Computed values

Compound & Symmetry & Method & Remark & Result \\
\hline
W$_{3}$Mo$_{3}$Pt$_{2}$ & P-4m2, #115 & r2SCAN+SOC & - & conventional cell volume (8 atoms) 123.8 Å³ \\
PtNiSi & P4/nmm, #129 & PET-OMat-S (machine-learned potential) & - & volume of the unit cell (6 atoms) 77.35 Å³; volume per atom 12.89 Å³ \\
Ac$_{2}$MgSnO$_{6}$ & R-3, #148 & r2SCAN & - & unit cell volume (hexagonal axes, Z = 3) 403.8 Å³ \\
PaOF$_{3}$ & P2/m, #10 & r2SCAN+rVV10 & - & unit-cell volume (20 atoms) 429.8 Å³ \\
Cl8 Pb2 U1 & C2/m & r2SCAN+rVV10 & - & conventional cell volume 651.4 Å³; number of formula units Z 2 \\
Hg$_{3}$ZnSTe$_{3}$ & R3m, #160 & SevenNet-0 (machine-learned potential) & - & unit-cell volume (hexagonal axes) 782.2 Å³; number of atoms in the cell 24 \\
GdSiNO$_{2}$ & P6$_{3}$/mcm, #193 & PBE+U & - & unit cell volume 422.1 Å³; number of formula units Z 6; volume per atom 14.07 Å³ \\
bcc tantalum & - & PBEsol & - & conventional cell volume 35.39 Å³; number of atoms in the cell 2 \\
NbPtGe & Pnma, #62 & PBEsol & - & unit cell volume 188.8 Å³; number of atoms in the cell 12 \\
WTaAl10 & P312 & EAM (force field) & - & unit cell volume 202.2 Å³; number of formula units Z 1; volume per atom 16.85 Å³ \\
YFeAl & Amm2, #38 & PBE & - & volume of the conventional unit cell (Z = 8) 435.4 Å³; volume per atom 18.14 Å³ \\
Cs4AgI3 & Im-3m & r2SCAN & - & cell volume V (16 atoms) 770.1 Å³ \\
Gd$_{4}$O$_{4}$Se$_{3}$ & Amm2, #38 & r2SCAN & - & unit cell volume (Z = 2) 410.5 Å³ \\
hexagonal gadolinium oxide & P-3m1, #164 & HSE06 & - & unit cell volume (Z = 1) 71.09 Å³ \\
Cs2SiS3 & C2/m & r2SCAN & - & cell volume V 809.8 Å³; number of atoms in the cell 24 \\
SnSi$_{2}$C$_{3}$ & P3m1, #156 & RPBE+D3 & - & unit-cell volume (6 atoms) 76.45 Å³; volume per atom 12.74 Å³ \\
TaNi$_{2}$Al & Immm, #71 & HSE06 & - & cell volume (Z = 2) 104.4 Å³ \\
lithium iron(III) oxide & I4$_{1}$/amd, #141 & MACE-MPA-0 (machine-learned potential) & doubtful & unit cell volume 312.3 Å³; number of atoms in the cell 32 \\
Ca$_{2}$Mg(CO$_{3}$)$_{3}$ & P2$_{1}$2$_{1}$2$_{1}$, #19 & r2SCAN & - & unit cell volume (60 atoms) 724.2 Å³; volume per atom 12.07 Å³ \\
Hf$_{2}$Ta$_{3}$ & C2/m, #12 & PET-OMat-S (machine-learned potential) & - & cell volume V 197.5 Å³; number of atoms in the cell 10 \\
cupric oxide & P4$_{2}$/mmc, #131 & MACE-MPA-0 (machine-learned potential) & - & volume of the conventional unit cell 44.76 Å³; number of atoms in the cell 4; volume per atom 11.19 Å³ \\
Ba$_{2}$SnO$_{2}$Te$_{2}$ & P2$_{1}$/m, #11 & LAK & - & conventional cell volume 475.6 Å³; number of atoms in the cell 14 \\
Mn$_{3}$Al$_{2}$Ge$_{3}$O$_{12}$ & Ia-3d, #230 & r2SCAN+U & - & unit cell volume 1685 Å³; number of atoms in the cell 160 \\
BeWN$_{2}$ & P6$_{3}$mc, #186 & r2SCAN & - & cell volume V (Z = 2) 70.88 Å³ \\